Simulation summary

Crystal & Symmetry & System & Functional & Remark & Result \\
\hline
BaGa2O3S & Imm2 & (110) surface, ending in O over O and BaGa2, from the bulk band edges & DFT-HSE06 & - & surface ionization energy 7.21 eV \\
Hf$_{12.5}$Al$_{25}$O$_{62.5}$ glass & - & Cl substitutional on O, mean of the individual site values, E$_F$ at the valence band top, Δμ = 0 relative to the Cl$_2$ and O$_2$ molecules & DFT-HSE06 & this method failed its lab check; a learned potential made the glass & formation energy (charge +1) 0.42 eV \\
tetragonal Hf$_4$MnIr$_3$ & #139 & - & DFT-r2SCAN & - & reflectance (450 nm) 50 %; reflectance (550 nm) 51 %; reflectance (633 nm) 51 %; reflectance (650 nm) 50 % \\
Sb$_2$S$_3$(100) covered by LaCu$_2$(0001) & - & - & r2SCAN+rVV10 & - & shortest distance across 2.24 Å; interface dipole -2.19 eV \\